Within r2SCAN, Ni4Hf3As4 in #71 is found to have a unit cell volume of 328.0 Å³ and a number of formula units Z of 2.
AlGe2TaO6 in Fm-3m was studied in LDA, where its unit-cell volume equals 439.2 Å³ and its number of atoms in the cell equals 40.
Within PBEsol, Ni5Fe in #12 is found to have a cell volume (12 atoms) of 126.2 Å³ and a volume per atom of 10.52 Å³.
Within AM05, Pt3RuSr2Si4 in #115 is found to have a cell volume of 176.6 Å³, a number of atoms in the cell of 10 and a volume per atom of 17.66 Å³.
Within r2SCAN, AuCo3 in #57 is found to have a cell volume V of 992.8 Å³ and a number of atoms in the cell of 80.
Within r2SCAN+rVV10, CuKBr3 in #14 is found to have a conventional cell volume of 544.4 Å³, a number of atoms in the cell of 20 and a volume per atom of 27.22 Å³.
Within LDA, cubic rhenium(VI) oxide in #221 is found to have a volume of the unit cell (Z = 1) of 50.73 Å³.
Zr4CaSr3O12 in #6 was studied in PET-MAD-S 1.6 (machine-learned potential), where its volume of the conventional unit cell equals 272.6 Å³ and its number of atoms in the cell equals 20.
Within r2SCAN, Al2Au4V2C in #164 is found to have a volume of the unit cell of 132.4 Å³, a number of formula units Z of 1 and a volume per atom of 14.71 Å³.
Within r2SCAN, Pb2Pt3O8 in R-3m is found to have a conventional cell volume (hexagonal axes) of 577.6 Å³ and a number of atoms in the cell of 39.
SnSi3 in #160 was studied in PBE, where its unit cell volume (hexagonal axes) equals 287.7 Å³, its number of formula units Z equals 3 and its volume per atom equals 23.98 Å³.
Within r2SCAN+D3(BJ), SnSi in #8 is found to have a cell volume (12 atoms) of 319.8 Å³ and a volume per atom of 26.65 Å³.
Within r2SCAN+U+rVV10, Cr3O8 in #12 is found to have a unit cell volume (Z = 2) of 273.0 Å³ and a volume per atom of 12.41 Å³.
Within r2SCAN, lanthanum oxide nitrate in #59 is found to have a volume of the unit cell of 154.9 Å³ and a number of atoms in the cell of 12.
Within r2SCAN+D3(BJ), C3H5AuClN in P21/m is found to have a unit cell volume (Z = 2) of 264.6 Å³.
GaZn2Rh in #11 was studied in r2SCAN, where its unit-cell volume equals 112.1 Å³, its number of atoms in the cell equals 8 and its volume per atom equals 14.01 Å³.
InRhAu2 in #123 was studied in r2SCAN, where its unit cell volume equals 68.08 Å³ and its number of formula units Z equals 1.
NiPdZrSi2 in #119 was studied in r2SCAN, where its conventional cell volume equals 147.0 Å³ and its number of atoms in the cell equals 10.
Within r2SCAN, MnP-type platinum monosilicide is found to have a unit cell volume (8 atoms) of 120.6 Å³.
La3YO in Pm-3m was studied in LDA, where its volume of the conventional unit cell (Z = 1) equals 131.7 Å³.
Within r2SCAN, Au3PdCa2 in #25 is found to have a volume of the unit cell (Z = 1) of 132.7 Å³.
Within LDA, Al4CuRu in #123 is found to have a unit-cell volume of 95.03 Å³ and a number of formula units Z of 1.
Within SevenNet-l3i5 (machine-learned potential), AlInMgO4 in #160 is found to have a volume of the unit cell (hexagonal axes) of 242.3 Å³ and a number of atoms in the cell of 21.
Within PET-MAD-S 1.6+D3(BJ) (machine-learned potential), otavite (cadmium(II) carbonate) is found to have a volume of the unit cell (hexagonal axes) of 341.7 Å³ and a number of atoms in the cell of 30.